According to LDA, Heusler HfRu2Sn [Fm-3m, No. 225] has a unit cell volume of 252.2 Å³ and a number of atoms in the cell of 16.
According to PET-MAD-S 1.6 (machine-learned potential), rhombohedral Ba1 F4 Sr1 [R-3m, No. 166] has a unit cell volume (hexagonal axes) of 323.7 Å³ and a number of formula units Z of 3.
At the PBE level, monoclinic La2 O9 Y4 [C2/m, No. 12] shows a unit cell volume (Z = 2) of 451.8 Å³ and a volume per atom of 15.06 Å³.
At the rVV10 level, monoclinic Nb1 Te6 Zr2 [C2/m, No. 12] shows a cell volume V of 555.4 Å³ and a number of atoms in the cell of 18.
At the MS-PBEl level, orthorhombic As1 Au1 B1 P1 [Pmm2, No. 25] shows a unit cell volume (4 atoms) of 65.11 Å³ and a volume per atom of 16.28 Å³.
According to r2SCAN, NaReN2 [P-6m2] has a unit cell volume of 41.88 Å³ and a number of formula units Z of 1.
According to r2SCAN+rVV10, Rb3Sb2Br9 [P-3m1] has a unit cell volume of 497.4 Å³ and a number of atoms in the cell of 14.
At the rev-vdW-DF2 level, hexagonal O1 Rb1 [P6_3/mmc, No. 194] shows a volume of the conventional unit cell of 167.5 Å³ and a number of atoms in the cell of 8.